Simulation summary

tetragonal Rh-Cr-Sn compound Rh2CrSn [I4/mmm, No. 139] by r²SCAN → tin 5p occupation number per atom 2.7, band center ε_5p − E_F of occupied Sn states -4.15 eV
monoclinic V-Ru-Ir compound V2Ru3Ir3 [Pm, No. 6] by HSE06 → mean density of states in a window of roughly ±0.4 eV centred on E_F 0.714 states/eV per atom
2H-WSe2, +2.25% shear strain between [1-100] and [11-20] by HSE06 → median optical excitation energy 4.920 eV
monoclinic C12H4B2Br2Cl4 [C2/c, No. 15] by r²SCAN → non-SOC r2SCAN band gap 2.11 eV
tetragonal Sc-Zr-Cu compound Sc3ZrCu4 [P4/mmm, No. 123] by r²SCAN → ΔE_f -0.2 eV/atom
CoGaAsO [P4/nmm] by r²SCAN → N_3d(E_F) of Co in states/(eV·Co atom) 0.48, N_4s(E_F) of Ga in states/(eV·Ga atom) 0.22, N_4p(E_F) of Ga in states/(eV·Ga atom) 0.18, N_4s(E_F) of As in states/(eV·As atom) 0.030, N_4p(E_F) of As in states/(eV·As atom) 0.24, N_2p(E_F) of O in states/(eV·O atom) 0.084
cubic Cr-Al compound CrAl [Pm-3m, No. 221] by r²SCAN (remark: not the ground state) → calculated band gap 0.0 eV
Pb2HfZrF12 [C222] by PET-MAD-S 1.6 (machine-learned potential) → frequency of the lowest Γ-point optical mode (negative values denote imaginary frequencies) -34.16 cm^-1